r2SCAN gives cesium praseodymium sulfate in Pnna (T = 300 K) a κph of 0.90 W/mK, a lattice contribution to thermal conductivity in the isotopically pure limit of 0.90 W/mK, a lattice thermal conductivity of a polycrystal with 100 nm grains of 0.82 W/mK, a lattice component of thermal diffusivity of 0.51 mm²/s, an isochoric heat capacity per unit volume of 1.78 MJ/(m³ K) and a heat-capacity-weighted anharmonic phonon linewidth as a percentage of frequency of 3.6.